Q: What does r2SCAN give for triclinic Ba2GaF8 (P-1) (remark: metallic, and in good metals electrons carry most of the heat)?
A: The K/G is 2.59, the vl is 3.98 km s⁻¹, the shear-wave speed cs is 2.01 km s⁻¹, the average sound speed v_avg is 2.25 km s⁻¹, the Debye temperature θD is 274 K and the minimum lattice thermal conductivity κ_min is 0.74 W/(m K).

Task: estimate the r2SCAN result for monoclinic AmI2·2H2O (C2/c).
Answer: E_hull 17 meV/atom, cohesive energy 3.46 eV atom⁻¹, D_calc 5.55 g/cm^3 and SOC-corrected formation energy -1.226 eV atom⁻¹

Q: What does r2SCAN give for orthorhombic Mn5Rh6Sb (Immm)?
A: The net spin moment is 1.87 μB per atom.

Task: estimate the r2SCAN result for hexagonal Mg2IrSi (P6_3/mmc).
Answer: interband ε2 averaged over 800–2500 nm 8.1

Task: estimate the r2SCAN result for the orthorhombic SrBi2Nb2O9 (511) surface (Cmc2_1).
Answer: surface formation energy 0.92 J m-2

Task: estimate the r2SCAN result for tetragonal LaMnRhGe2 (I-4m2).
Answer: d(log moment)/d(log volume) 0.56 and bulk modulus B 107 GPa

Q: What does r2SCAN give for NdYbS3 (Cmcm)?
A: The volume per atom is 23.3 Å3/atom.

Q: What does r2SCAN+U give for tetragonal MnOF (P4_12_12) (T/K = 300)?
A: The frequency at 50% cumulative lattice thermal conductivity for 100 nm grains is 117 cm^-1 and the frequency at 90% cumulative lattice thermal conductivity for 100 nm grains is 253 cm^-1.

Q: What does rVV10 give for tetragonal Re2Al (I4/mmm)?
A: The formation energy is -0.23 eV atom⁻¹.

Q: What does r2SCAN give for monoclinic Rh3PdSn4 (Pm)?
A: The (ρλ)_max (worst transport axis) is 30.0 ×10⁻¹⁶ Ω m².

Q: What does r2SCAN+rVV10 give for orthorhombic Cs2ZrAg2Po4 (C222)?
A: The me*[100] is 0.48 mₑ, the electron effective mass me* along the c direction is 0.74 mₑ and the effective mass of electrons along the crystallographic b axis is 1.2 mₑ.

Q: What does r2SCAN+U with spin–orbit coupling give for conduction-band electrons in rhombohedral CoO2H (R-3m)?
A: The S (300 K, doping 1e+18 cm⁻³) is -686 μV/K, the S (300 K, doping 1e+19 cm⁻³) is -488 μV/K, the S (300 K, doping 1e+20 cm⁻³) is -293 μV/K and the S (300 K, doping 1e+21 cm⁻³) is -121 μV/K.

Task: estimate the GW (G₀W₀@r2SCAN) result for monoclinic MnCl2·2H2O (C2/m).
Answer: calculated energy band gap 6.42 eV

Task: estimate the r2SCAN result for hexagonal GaTi4N3 (P6_3/mmc).
Answer: minimum titanium–nitrogen bond distance d_min 2.07 Å and minimum gallium–titanium bond distance d_min 2.77 Å

Q: What does r2SCAN+rVV10 give for Sb-121 Mossbauer data on orthorhombic MnSbS2Cl (Pnma)?
A: The antimony isomer shift referenced to InSb is -6.46 mm/s, the Sb quadrupole interaction eQV_zz is 9.10 mm/s, the Sb-site Vzz is -20.8 ×10²¹ V/m² and the quadrupole asymmetry parameter for antimony is 0.09.

Q: What does r2SCAN give for orthorhombic LaAl2CmO6 (Imm2)?
A: The E_hull is 5 meV/atom, the cohesive energy is 6.73 eV atom⁻¹, the D_calc is 8.28 g/cm^3, the total magnetization is 7 μB per formula unit and the SOC-corrected formation energy is -3.531 eV atom⁻¹.

Q: What does r2SCAN give for rhombohedral CeNF (R-3m)?
A: The volume per atom is 14.4 Å3/atom.

Task: estimate the r2SCAN result for Hf3SnO8 (P2).
Answer: compression modulus 191 GPa

Q: What does r2SCAN give for orthorhombic Sr3Mg6In5 (Immm)?
A: The N_4d(EF) of Sr in states/(eV·Sr atom) is 0.60, the N_5s(EF) of In in states/(eV·In atom) is 0.047 and the N_5p(EF) of In in states/(eV·In atom) is 0.78.

Q: What does r2SCAN give for cubic ZnCo2Se4 (Fd-3m)?
A: The Froehlich coupling parameter of the electron polaron is 0.068, the electron polaron stabilization energy is 1.4 meV, the electron polaron effective mass is 0.59 mₑ, the hole Fröhlich coupling constant is 0.130, the hole-polaron binding energy Eb is 2.6 meV and the hole-polaron mass m_pol is 3.3 mₑ.

Task: estimate the r2SCAN+rVV10 result for monoclinic La4RhTe2Se (P2/m).
Answer: CIE L* 61, CIELAB a* (+ red, − green) 1, CIELAB yellow-blue coordinate b* -6 and metric chroma C*ab 6

Task: estimate the SevenNet-l3i5 (machine-learned potential) result for Pb4Cd2Se3Te3 (Cm).
Answer: volume per atom 30.4 Å3/atom

Task: estimate the r2SCAN+rVV10 result for CaMg3Bi3 (R-3).
Answer: interband ε2 at 3 eV 16 and interband ε2 at 5 eV 8.7

Task: estimate the r2SCAN result for monoclinic BeSnPBi (Cc).
Answer: D_calc 6.172 g/cm^3, ⟨dNN⟩ 2.369 Å, cell length a 8.266 Å, b 8.270 Å, c 7.058 Å and cell angle beta (conventional cell) 124.9 deg

Q: What does r2SCAN give for hexagonal Zr5Ge3Si (P6_3/mcm)?
A: The interband ε2 at 0.5 eV is 41, the interband ε2 at 0.75 eV is 28, the interband ε2 at 1 eV is 26, the interband ε2 at 1.25 eV is 21, the interband ε2 at 1.5 eV is 20 and the interband ε2 at 2 eV is 22.

Q: What does r2SCAN give for B2 CoGa (Pm-3m)?
A: The DOS at the Fermi level is 0.31 per eV per atom.

Task: estimate the r2SCAN result for Pt2Sb (Aea2).
Answer: CIE L* 81, CIELAB a* (+ red, − green) 0.00, CIELAB yellow-blue coordinate b* 2 and metric chroma C*ab 2

Q: What does r2SCAN with HSE06 band edges give for a-Al2O3 with a largely disordered Hf3Au overlayer, interfacial oxygen 7 nm⁻² (remark: a learned potential made the glass; doubtful)?
A: The ΦBp is 4.815 eV.

Q: What does HSE06 with spin–orbit coupling give for rhombohedral LaWN3 (R3c)?
A: The Seebeck coefficient S (undoped, DOS scattering, 900 K) is -436 μV/K.

Task: estimate the PBEsol result for monoclinic LiY2RuO6 (P2_1/c) (using the LiLa2RuO6 cell parameters) (remark: doubtful).
Answer: electron band mass 1.79 mₑ

Task: estimate the r2SCAN result for orthorhombic Sr3In2Ge2 (Immm).
Answer: CIE L* 72, CIELAB a* (+ red, − green) -2, CIELAB yellow-blue coordinate b* -4 and metric chroma C*ab 4

Q: What does PBEsol give for rhombohedral La2NCl (R-3m) (remark: without LO-TO splitting)?
A: The highest phonon wavenumber at q = 0 (without LO–TO splitting) is 369 cm^-1.